orthorhombic PdAu3 (Pmm2) by PBEsol -> cell volume V 65.52 Å³, number of formula units Z 1
tetragonal RuRb2Br6 (I4/mmm) by r2SCAN -> cell volume V (18 atoms) 580.1 Å³
CsLiZnO2 (I-4m2) by r2SCAN -> unit cell volume (Z = 2) 151.9 Å³
Ca3Bi3As2PS3 (Cm) by HSE06 -> unit cell volume (Z = 2) 610.6 Å³
rhombohedral PbBaTeSe (R3m) by PBE -> volume of the unit cell (hexagonal axes, Z = 3) 438.9 Å³
ReCoSi (P-62m) by PBEsol -> conventional cell volume 107.6 Å³, number of formula units Z 3
orthorhombic MoMnN (Pmn21) by r2SCAN -> volume of the conventional unit cell (6 atoms) 69.06 Å³, volume per atom 11.51 Å³
Pt2FeNi (Imm2) by SevenNet-0 (machine-learned potential) -> unit cell volume (8 atoms) 106.5 Å³
cubic xenon (Im-3m) by HSE06+D3 -> unit cell volume (2 atoms) 145.7 Å³
cubic ZnPdNiHf (F-43m) by r2SCAN -> unit cell volume (Z = 4) 238.1 Å³
trigonal RhCuS2 (P-3m1) by PBEsol0 -> cell volume (4 atoms) 58.68 Å³, volume per atom 14.67 Å³
orthorhombic NiTiHf (Pnma) by r2SCAN -> unit cell volume 197.3 Å³, number of atoms in the cell 12
AgCuMgSiS4 (I-4) by HSE06 -> unit cell volume 323.9 Å³, number of formula units Z 2
Ca2IrAgC (P4/mmm) by SCAN -> unit cell volume 99.68 Å³, number of formula units Z 1, volume per atom 19.94 Å³
trigonal PbCsSi2O4Cl (P-3m1) by r2SCAN -> unit cell volume 444.2 Å³, number of formula units Z 2
tetragonal Al2AsP (P-4m2) by r²SCAN+rVV10 -> unit cell volume 86.16 Å³, number of atoms in the cell 4
hexagonal rubidium auride (P63/mmc) by r2SCAN -> unit cell volume 168.0 Å³, number of formula units Z 2, volume per atom 42.01 Å³
tetragonal Pt15Mg4Sc (P4/mmm) by r2SCAN -> unit cell volume (20 atoms) 305.4 Å³
tetragonal TaGaZn2N4 (I-4) by r2SCAN -> unit cell volume (16 atoms) 195.5 Å³, volume per atom 12.22 Å³
trigonal SiGe (P3m1) by PBE -> unit-cell volume 131.9 Å³, number of formula units Z 3, volume per atom 21.98 Å³
Hf2RuN (Immm) by PBEsol -> unit cell volume 121.9 Å³, number of formula units Z 2, volume per atom 15.24 Å³
monoclinic HfCuCsTeSe2 (P21/m) by r²SCAN+rVV10 -> unit cell volume 337.9 Å³, number of formula units Z 2
cubic Ca3PCl3 by LDA -> conventional cell volume 172.8 Å³, number of atoms in the cell 7, volume per atom 24.69 Å³
rhombohedral YMg2SbO6 (R-3) by r²SCAN+D3(BJ) -> conventional cell volume (hexagonal axes, 30 atoms) 371.2 Å³